Simulation summary

Formula, Space group, Functional, Result
monoclinic MnCaAs₂, "P2₁/m, monoclinic", r2SCAN, volume of the conventional unit cell 170.0 Å³; number of formula units Z 2
Y2Ti(AsF6)4F6, C2/m, r2SCAN, volume of the conventional unit cell (Z = 2) 1002 Å³